Calculated properties

1. monoclinic RhFeAs4 (P2/m): r²SCAN (remark: metallic, and in good metals electrons carry most of the heat) B/G 1.42, speed of sound (longitudinal) 5.79 km/s, transverse acoustic velocity 3.49 km/s, average speed of sound 3.86 km/s, Debye temperature T_D 453 K, κ_min 1.1 W/mK
2. orthorhombic Pd4LaSr2Ge4 (Immm): r²SCAN (remark: metallic, and in good metals electrons carry most of the heat) B/G 2.57, speed of sound (longitudinal) 4.27 km/s, transverse acoustic velocity 2.16 km/s, average speed of sound 2.42 km/s, Debye temperature T_D 259 K, κ_min 0.61 W/mK
3. monoclinic Sc2YSe4 (P2/m): r²SCAN (remark: metallic, and in good metals electrons carry most of the heat) B/G 1.51, speed of sound (longitudinal) 4.96 km/s, transverse acoustic velocity 2.94 km/s, average speed of sound 3.25 km/s, Debye temperature T_D 334 K, κ_min 0.72 W/mK
4. hexagonal PdSrTe (P-6m2): r²SCAN+rVV10 (remark: metallic, and in good metals electrons carry most of the heat) B/G 2.28, speed of sound (longitudinal) 3.82 km/s, transverse acoustic velocity 2.01 km/s, average speed of sound 2.24 km/s, Debye temperature T_D 225 K, κ_min 0.49 W/mK